Calculations on Cu2PdGeO5 (P2/m) with r2SCAN meta-GGA yield a ρ of 6.70 g/cm3, a decomposition energy (negative if stable) of 33 meV per atom, an atomisation energy per atom of 4.39 eV atom⁻¹ and a density of states at the Fermi level of 0.24 per eV per atom. Calculations on Ba3CuPtO6 (C2/c) with r2SCAN meta-GGA yield a per-axis rms displacement of Ba atoms from equilibrium at 298 K of 0.082 Å, a per-axis rms displacement of Cu atoms from equilibrium at 298 K of 0.079 Å, a per-axis rms displacement of Pt atoms from equilibrium at 298 K of 0.060 Å and a per-axis rms displacement of O atoms from equilibrium at 298 K of 0.088 Å. Calculations on VPd6Al (P4/mmm) with r2SCAN meta-GGA yield a mean atomic volume of 14.5 Å3/atom. Calculations on YBiSe (P4/nmm) with GGA-PBEsol yield a c44 of 26.33 GPa, a VRH Poisson's ratio of 0.273, a longitudinal wave speed cL in a polycrystal of 3.857 km s⁻¹, a polycrystalline transverse sound velocity of 2.156 km s⁻¹ and a θD^el of 240.9 K. Calculations on Rh2NbGa (I4/mmm) with r2SCAN meta-GGA yield a ρ of 10.40 g/cm3, a decomposition energy (negative if stable) of -33 meV per atom, an atomisation energy per atom of 5.73 eV atom⁻¹ and a density of states at the Fermi level of 0.35 per eV per atom. Calculations on AuAsTe4 (C2/m) (under 3 GPa pressure) with HSE06 hybrid DFT yield a theoretical band gap of 0.00 eV. Calculations on RbCuGaF6 (C2) (for T = 300 K) with r2SCAN meta-GGA yield a phonon frequency at which cumulative κ_lat reaches 50% of the total of 41 cm⁻¹ and a phonon frequency at which cumulative κ_lat reaches 90% of the total of 156 cm⁻¹. With r2SCAN meta-GGA, we obtain for ordered Zr0.5Ti0.5Co (Fm-3m) a theoretical band gap of 0.00 eV. With r2SCAN meta-GGA, we obtain for La5YIn6 (Immm) a real part of the dielectric constant at a wavelength of 633 nm of -3.7 and an ε2 at 633 nm of 22. Calculations on KLi2PSe4 (I-42m) with r²SCAN+rVV10 yield an energy above hull (E_hull) of 0.0 meV per atom, an atomisation energy per atom of 3.28 eV atom⁻¹ and a ρ of 3.42 g/cm3. With r2SCAN meta-GGA, we obtain for Fe9Ni2Pt5 (P4/mmm) a max. atomic moment of 3.17 μB, a Js of 1.71 T, an absolute spin polarisation at the Fermi level of 57 % and an energy change from FM to the most stable non-FM ordering of 48 meV per magnetic atom. With r²SCAN with HSE06 band edges, we obtain for interstitial O in scheelite-type BaWO4 (I41/a) a ZPL (e⁻ capture at q = 0) of 3.31 eV and a classical electron capture barrier ΔEb (initial charge 0) of 0.00 eV. Calculations on LaNi2Bi2 (P4/nmm) with r2SCAN meta-GGA yield an Im ε_inter at ħω = 3 eV of 14 and an Im ε_inter at ħω = 5 eV of 10. With optB88-vdW, we obtain for ordered ScP0.5As0.5 (P63/mmc) a mean atomic volume of 19.9 Å3/atom. Calculations on Y5Ag2Si2 (Cmce) with r2SCAN meta-GGA yield a reflectance dip wavelength of 740 nm and a dip reflectivity R_dip of 46 %. Calculations on R-3m AgScO2(01-12) on Pm-3m SrTiO3(110) with r²SCAN+rVV10 yield an ideal work of separation (W_sep) of 1.21 J/m2, a shortest nearest-neighbour distance across the interface of 1.86 Å and an interfacial dipole of -0.352 eV. Calculations on Y2Pt6Si (C2/m) with r2SCAN meta-GGA yield a real part of the dielectric constant at a wavelength of 633 nm of -1.8 and an ε2 at 633 nm of 24. With AM05, we obtain for SrNiPtZn2 (Cmcm) a heat of formation of -0.36 eV atom⁻¹. With r2SCAN meta-GGA, we obtain for V6Sn2C (P-62m) a plasma frequency of 2.17 eV, an rms electron group velocity at EF of 2.47 ×10⁵ m/s, a ρ0 × λ of 27.4 ×10⁻¹⁶ Ω m², a minimum plasma frequency of 2.02 eV, a highest plasma frequency ωp in any direction of 2.45 eV and a ρλ product along the best axis of 21.4 ×10⁻¹⁶ Ω m². Calculations on ScCuP2Se6 (P-31c) with PET-OMAD-S+D3(BJ) (machine-learned potential) yield a mean atomic volume of 20.7 Å3/atom. With r2SCAN meta-GGA, we obtain for LaPdPtSi2 (P4/nmm) an elastic stiffness C11 of 234 GPa, an elastic stiffness C12 of 76.4 GPa, an elastic stiffness C13 of 115 GPa, an elastic stiffness C33 of 207 GPa, an elastic stiffness C44 of 74.5 GPa and an elastic stiffness C66 of 42.7 GPa. With HSE06 hybrid DFT, we obtain for RaMnN2 (Cmce) a theoretical band gap of 0.00 eV. With r2SCAN meta-GGA, we obtain for Sr6Au5P (Immm) a strontium 4d density of states at the Fermi energy per eV per strontium atom of 0.57, a gold 5d density of states at the Fermi energy per eV per gold atom of 0.032 and a phosphorus 3p density of states at the Fermi energy per eV per phosphorus atom of 0.18. With r²SCAN+rVV10, we obtain for V2Te9 (C2/c) an elastic stiffness C11 of 42.4 GPa, an elastic stiffness C12 of 10.0 GPa, an elastic stiffness C13 of 9.6 GPa, an elastic stiffness C22 of 26.4 GPa, an elastic stiffness C23 of 7.8 GPa and an elastic stiffness C33 of 46.2 GPa.